Simulation summary

HSEsol predicts that rhombohedral MgCd7Zn24Te31S [R3m] has a conventional cell volume (hexagonal axes) of 5574 Å³ and a number of atoms in the cell of 192. r2SCAN+D3 gives orthorhombic FeOCl [Pmmn] a volume of the conventional unit cell of 97.86 Å³, a number of formula units Z of 2 and a volume per atom of 16.31 Å³. r2SCAN+rVV10 gives cubic Er2CdS4 [Fd-3m] a cell volume (Z = 8) of 1371 Å³. RPBE predicts that orthorhombic CsTmZnTe3 [Cmcm] has a cell volume V (24 atoms) of 951.6 Å³ and a volume per atom of 39.65 Å³.